{"formula": "C2FeN2S2", "sg": "#12", "case": "2D sheet, 2-layer stack", "xc": "rev-vdW-DF2", "cleaving energy [J/m^2]": 0.3}
{"formula": "Pt3SSe5", "sg": "#157", "case": "2D sheet, 3-layer stack", "xc": "PBE+D3(BJ)", "cleaving energy [J/m^2]": 0.7}
{"formula": "BN", "sg": "#187", "case": "2D sheet, 3-layer stack", "xc": "r2SCAN+rVV10", "cleaving energy [J/m^2]": 0.4}
{"formula": "α-OSn", "sg": "#129", "case": "2D sheet, 2-layer stack", "xc": "DFT (LDA)", "cleaving energy [J/m^2]": 0.6}
{"formula": "1T-HfSe2", "sg": "#164", "case": "2D sheet, 3-layer stack", "xc": "SevenNet-0+D3(BJ) (machine-learned potential)", "cleaving energy [J/m^2]": 0.5}
{"formula": "3R-MoTe2", "case": "2D sheet, 3-layer stack", "xc": "rVV10", "cleaving energy [J/m^2]": 0.5}
{"formula": "ordered In0.5Ga0.5Se", "sg": "#156", "case": "2D sheet, thickness 1 layer", "xc": "PBE+D3(BJ)", "cleaving energy [J/m^2]": 0.3}
{"formula": "CdI2-type HfS2", "case": "2D sheet, 4-layer stack", "xc": "rev-vdW-DF2", "cleaving energy [J/m^2]": 0.4}
{"formula": "SSeW", "sg": "#12", "case": "2D sheet, 2-layer stack", "xc": "SevenNet-0+D3(BJ) (machine-learned potential)", "cleaving energy [J/m^2]": 0.5}
{"formula": "MoSeTe", "sg": "#156", "case": "2D sheet, 4-layer stack", "xc": "DFT (LDA)", "cleaving energy [J/m^2]": 0.3}
{"formula": "Hf4Se4Te3S", "sg": "P3m1", "case": "sheet, 1 layer", "xc": "PBE+D3(BJ)", "cleaving energy [J/m^2]": 0.4}
{"formula": "STeW", "sg": "#164", "case": "2D sheet, 3-layer stack", "xc": "PET-OMAD-S+D3(BJ) (machine-learned potential)", "cleaving energy [J/m^2]": 1.0}